Simulation summary

Sr2GaTiS5 [Cmc2_1, orthorhombic]; r²SCAN; shear modulus 30.8 GPa; Young's modulus 77.4 GPa; Poisson ratio 0.26; density 3.74 g/cm³; hydrostatic bulk modulus 52.0 GPa; universal anisotropy index 0.53
YScGa3 [Cmcm, orthorhombic]; r²SCAN; resistivity times mean free path along worst axis 56.0 ×10⁻¹⁶ Ω m²